Simulation summary

| Compound | Symmetry | Case | Functional | Surface energy γ relative to the bulk crystal and gas-phase H$_2$ [J/m2] |
|---|---|---|---|---|
| ordered Si$_{0.5}$Sn$_{0.5}$ (100) | #53 | 6.3 Å layer with hydrogen surface passivation | PBEsol | 0.227 |